Computed values

Q: What does r²SCAN give for In8Ge2Sb4SeS (Amm2)?
A: The average volume per atom is 32 Å³/atom.

Q: What does HSE06+D3 give for Cu3TaTeSe3 (No. 160)?
A: The average volume per atom is 22 Å³/atom.

Task: estimate the r²SCAN result for Ga9As8N (No. 1).
Answer: average volume per atom 21 Å³/atom

Task: estimate the DFT-LDA result for InO (No. 139).
Answer: average volume per atom 18 Å³/atom

Task: estimate the r²SCAN result for Dy3BeCrS7 (No. 173).
Answer: average volume per atom 20 Å³/atom

Q: What does r²SCAN give for Mg3Co2Ga (No. 227)?
A: The average volume per atom is 16 Å³/atom.

Task: estimate the SG4 result for HgCdSTe (No. 160) (+2% (0001) biaxial strain).
Answer: average volume per atom 30 Å³/atom

Q: What does r²SCAN give for YbGeF7 (P21)?
A: The average volume per atom is 13 Å³/atom.

Q: What does SG4 give for Ti3MoNi2 (No. 123)?
A: The average volume per atom is 14 Å³/atom.

Task: estimate the r²SCAN result for YHgIn2 (No. 123).
Answer: average volume per atom 24 Å³/atom

Q: What does r²SCAN give for PtGaAl (No. 216)?
A: The average volume per atom is 17 Å³/atom.

Task: estimate the PET-OMat-S (machine-learned potential) result for SrMgCu2 (No. 123).
Answer: average volume per atom 21 Å³/atom